formula & space group & method & result \\
\hline
K6H4ClF & C2/m, #12 & r2SCAN meta-GGA & unit cell volume 563.9 Å³; number of formula units Z 2; volume per atom 23.50 Å³ \\
Ba8Bi2AsP & Amm2, #38 & DFT (PBE) & cell volume V 1019 Å³; number of formula units Z 2 \\
TaCr3Pt12 & P4/mmm, #123 & r2SCAN meta-GGA & volume of the conventional unit cell (Z = 1) 240.8 Å³ \\
Pb3ZnSe4 & P4/mmm & GFN1-xTB (tight binding) & cell volume V 202.2 Å³; number of atoms in the cell 8; volume per atom 25.28 Å³ \\
Hf3ScN4 & Pm-3m, #221 & DFT (PBEsol) & unit-cell volume 89.95 Å³; number of formula units Z 1 \\
V7Co & I4/mmm, #139 & HSE06 hybrid DFT & unit cell volume (Z = 2) 199.8 Å³ \\
Cd4TeS3 & P-43m, #215 & r²SCAN+rVV10 & unit cell volume 217.8 Å³; number of formula units Z 1 \\
GeV2S5 & P21/m, #11 & r²SCAN+rVV10 & cell volume V (Z = 2) 309.3 Å³; volume per atom 19.33 Å³ \\